compound, symmetry, functional, result
Sn₂InCa, P4/mmm, r2SCAN meta-GGA, "electrons per atom (filled shells, Sn 5p) 2.8; band centre from the Fermi level (filled shells, Sn 5p) -2.65 eV"
IrMnZrHf, F4̄3m, r2SCAN meta-GGA, "electrons per atom (filled shells, Hf 5d) 3.0; band centre from the Fermi level (filled shells, Hf 5d) -2.99 eV; electrons per atom (filled shells, Zr 4d) 3.1; band centre from the Fermi level (filled shells, Zr 4d) -3.00 eV; electrons per atom (filled shells, Mn 3d) 6.0; band centre from the Fermi level (filled shells, Mn 3d) -1.45 eV"
TaLaB₄, P6/mmm, r2SCAN meta-GGA, "electrons per atom (filled shells, La 5d) 2.2; band centre from the Fermi level (filled shells, La 5d) -3.04 eV; electrons per atom (filled shells, La 4f) 0.3; band centre from the Fermi level (filled shells, La 4f) -1.89 eV; electrons per atom (filled shells, Ta 5d) 3.8; band centre from the Fermi level (filled shells, Ta 5d) -4.49 eV"
CePd2Al8, C2/m, r2SCAN meta-GGA, "electrons per atom (filled shells, Al 3p) 2.1; band centre from the Fermi level (filled shells, Al 3p) -3.69 eV"
Al₂Pd₃La, Cmcm, r2SCAN meta-GGA, "electrons per atom (filled shells, Al 3p) 2.2; band centre from the Fermi level (filled shells, Al 3p) -3.24 eV"
AcCN₂Br, P2₁/m, r2SCAN meta-GGA, "electrons per atom (filled shells, N 2p) 3.8; band centre from the valence band top (filled shells, N 2p) -2.73 eV; electrons per atom (filled shells, Br 4p) 5.3; band centre from the valence band top (filled shells, Br 4p) -1.90 eV"
NaP₅, Pnma, r2SCAN meta-GGA, "electrons per atom (filled shells, P 3p) 3.4; band centre from the valence band top (filled shells, P 3p) -3.66 eV"
C₂₈H₄₀Cl₄N₂Nb, P1, r2SCAN+rVV10, "electrons per atom (filled shells, N 2p) 3.5; band centre from the valence band top (filled shells, N 2p) -5.56 eV; electrons per atom (filled shells, H 1s) 0.7; band centre from the valence band top (filled shells, H 1s) -5.06 eV; electrons per atom (filled shells, Nb 4d) 3.0; band centre from the valence band top (filled shells, Nb 4d) -4.12 eV"
Zn₂PbSrF₈, I4̄, r2SCAN meta-GGA, "electrons per atom (filled shells, Pb 6s) 1.9; band centre from the valence band top (filled shells, Pb 6s) -4.01 eV; electrons per atom (filled shells, Pb 6p) 0.6; band centre from the valence band top (filled shells, Pb 6p) -3.42 eV; electrons per atom (filled shells, Zn 3d) 9.9; band centre from the valence band top (filled shells, Zn 3d) -3.41 eV"
Zn₂Ba₂As₂O, P6₃/mmc, r2SCAN meta-GGA, "electrons per atom (filled shells, As 4p) 4.7; band centre from the valence band top (filled shells, As 4p) -1.69 eV; electrons per atom (filled shells, O 2p) 5.3; band centre from the valence band top (filled shells, O 2p) -2.78 eV"
IrZr₂Sc, Immm, r2SCAN meta-GGA, "electrons per atom (filled shells, Sc 3d) 1.7; band centre from the Fermi level (filled shells, Sc 3d) -1.93 eV; electrons per atom (filled shells, Zr 4d) 3.2; band centre from the Fermi level (filled shells, Zr 4d) -2.01 eV; electrons per atom (filled shells, Ir 5d) 8.0; band centre from the Fermi level (filled shells, Ir 5d) -3.25 eV"
RhLa₈Ge₅, I4̄, r2SCAN meta-GGA, "electrons per atom (filled shells, La 5d) 2.0; band centre from the Fermi level (filled shells, La 5d) -1.78 eV; electrons per atom (filled shells, La 4f) 0.2; band centre from the Fermi level (filled shells, La 4f) -1.20 eV; electrons per atom (filled shells, Rh 4d) 8.4; band centre from the Fermi level (filled shells, Rh 4d) -2.39 eV"
PtNiY₂Si₄, Amm2, r2SCAN meta-GGA, "electrons per atom (filled shells, Y 4d) 2.2; band centre from the Fermi level (filled shells, Y 4d) -2.90 eV; electrons per atom (filled shells, Ni 3d) 8.9; band centre from the Fermi level (filled shells, Ni 3d) -2.72 eV; electrons per atom (filled shells, Pt 5d) 8.9; band centre from the Fermi level (filled shells, Pt 5d) -4.85 eV"
In₉Ni₄Gd₁₁, Cmmm, r2SCAN meta-GGA, "electrons per atom (filled shells, Gd 5d) 2.2; band centre from the Fermi level (filled shells, Gd 5d) -1.98 eV; electrons per atom (filled shells, Gd 4f) 7.0; band centre from the Fermi level (filled shells, Gd 4f) -5.37 eV; electrons per atom (filled shells, Ni 3d) 8.9; band centre from the Fermi level (filled shells, Ni 3d) -1.88 eV"
AuSc, Pnma, r2SCAN meta-GGA, "electrons per atom (filled shells, Sc 3d) 1.9; band centre from the Fermi level (filled shells, Sc 3d) -2.17 eV; electrons per atom (filled shells, Au 5d) 9.6; band centre from the Fermi level (filled shells, Au 5d) -5.27 eV"
Mo₄ZrMgK₂O₁₆, C2/m, r2SCAN meta-GGA, "electrons per atom (filled shells, O 2p) 4.8; band centre from the valence band top (filled shells, O 2p) -1.94 eV"
Ho2Au2In, P4/mbm, r2SCAN meta-GGA, "electrons per atom (filled shells, In 5p) 2.4; band centre from the Fermi level (filled shells, In 5p) -2.37 eV"
Hf₅ScN₅, C2/m, r2SCAN meta-GGA, "electrons per atom (filled shells, Sc 3d) 1.6; band centre from the Fermi level (filled shells, Sc 3d) -4.20 eV; electrons per atom (filled shells, Hf 5d) 2.5; band centre from the Fermi level (filled shells, Hf 5d) -3.61 eV; electrons per atom (filled shells, N 2p) 4.1; band centre from the Fermi level (filled shells, N 2p) -5.35 eV"
Sn₆AuPd₈, R3̄, r2SCAN meta-GGA, "electrons per atom (filled shells, Pd 4d) 9.4; band centre from the Fermi level (filled shells, Pd 4d) -3.18 eV; electrons per atom (filled shells, Au 5d) 9.7; band centre from the Fermi level (filled shells, Au 5d) -4.38 eV; electrons per atom (filled shells, Sn 5s) 1.4; band centre from the Fermi level (filled shells, Sn 5s) -7.65 eV"
Al₄MgLa, P6/mmm, r2SCAN meta-GGA, "electrons per atom (filled shells, La 5d) 2.5; band centre from the Fermi level (filled shells, La 5d) -1.93 eV; electrons per atom (filled shells, La 4f) 0.1; band centre from the Fermi level (filled shells, La 4f) -1.40 eV; electrons per atom (filled shells, Al 3p) 2.3; band centre from the Fermi level (filled shells, Al 3p) -2.92 eV"
Sr2MgAg3Al4, P-4m2, r2SCAN meta-GGA, "electrons per atom (filled shells, Ag 4d) 9.8; band centre from the Fermi level (filled shells, Ag 4d) -5.38 eV; electrons per atom (filled shells, Al 3p) 2.7; band centre from the Fermi level (filled shells, Al 3p) -2.09 eV"
K8SrTe6, I-42m, r2SCAN+rVV10, "electrons per atom (filled shells, K 3p) 6.0; band centre from the Fermi level (filled shells, K 3p) -13.68 eV; electrons per atom (filled shells, Te 5s) 1.8; band centre from the Fermi level (filled shells, Te 5s) -9.22 eV; electrons per atom (filled shells, Te 5p) 5.1; band centre from the Fermi level (filled shells, Te 5p) -0.76 eV"
MgNiAs2O7, P21/c, r2SCAN+U, "electrons per atom (filled shells, Ni 3d) 8.2; band centre from the valence band top (filled shells, Ni 3d) -2.30 eV; electrons per atom (filled shells, As 4s) 0.5; band centre from the valence band top (filled shells, As 4s) -9.01 eV; electrons per atom (filled shells, As 4p) 1.2; band centre from the valence band top (filled shells, As 4p) -5.10 eV"
RhRuFeTi, F4̄3m, r2SCAN meta-GGA, "electrons per atom (filled shells, Rh 4d) 8.3; band centre from the Fermi level (filled shells, Rh 4d) -3.42 eV"
Rh₂PdK₂O₆, C2/m, r2SCAN meta-GGA, "electrons per atom (filled shells, O 2p) 4.9; band centre from the valence band top (filled shells, O 2p) -4.19 eV"
CuPtLa, P6̄m2, r2SCAN meta-GGA, "electrons per atom (filled shells, Cu 3d) 9.7; band centre from the Fermi level (filled shells, Cu 3d) -3.00 eV"
Ga₂PdMgSc₄, R3̄m, r2SCAN meta-GGA, "electrons per atom (filled shells, Sc 3d) 1.9; band centre from the Fermi level (filled shells, Sc 3d) -1.88 eV; electrons per atom (filled shells, Pd 4d) 9.3; band centre from the Fermi level (filled shells, Pd 4d) -3.70 eV; electrons per atom (filled shells, Ga 4s) 1.3; band centre from the Fermi level (filled shells, Ga 4s) -6.66 eV"
GaCuNiCa, R3m, r2SCAN meta-GGA, "electrons per atom (filled shells, Ni 3d) 9.0; band centre from the Fermi level (filled shells, Ni 3d) -1.67 eV; electrons per atom (filled shells, Cu 3d) 9.7; band centre from the Fermi level (filled shells, Cu 3d) -3.37 eV; electrons per atom (filled shells, Ga 4s) 1.4; band centre from the Fermi level (filled shells, Ga 4s) -6.92 eV"
C₁₅H₉N₃O₂, P1̄, r2SCAN+rVV10, "electrons per atom (filled shells, C 2p) 2.6; band centre from the valence band top (filled shells, C 2p) -5.09 eV; electrons per atom (filled shells, H 1s) 0.7; band centre from the valence band top (filled shells, H 1s) -5.93 eV; electrons per atom (filled shells, O 2p) 4.6; band centre from the valence band top (filled shells, O 2p) -3.62 eV"
Mo₅W₇, C2/m, r2SCAN meta-GGA, "electrons per atom (filled shells, W 5d) 4.9; band centre from the Fermi level (filled shells, W 5d) -3.18 eV; electrons per atom (filled shells, Mo 4d) 5.2; band centre from the Fermi level (filled shells, Mo 4d) -3.08 eV"
ScGe₃Te₆, P2₁/m, r2SCAN+rVV10, "electrons per atom (filled shells, Sc 3d) 1.8; band centre from the Fermi level (filled shells, Sc 3d) -1.98 eV; electrons per atom (filled shells, Ge 4s) 1.7; band centre from the Fermi level (filled shells, Ge 4s) -8.19 eV; electrons per atom (filled shells, Ge 4p) 2.3; electrons per atom (filled shells, Te 5s) 1.8"
TiYSb, I4/mmm, r2SCAN meta-GGA, "electrons per atom (filled shells, Y 4d) 2.3; band centre from the Fermi level (filled shells, Y 4d) -1.97 eV; electrons per atom (filled shells, Ti 3d) 2.9; band centre from the Fermi level (filled shells, Ti 3d) -1.15 eV; electrons per atom (filled shells, Sb 5s) 1.5; band centre from the Fermi level (filled shells, Sb 5s) -10.01 eV"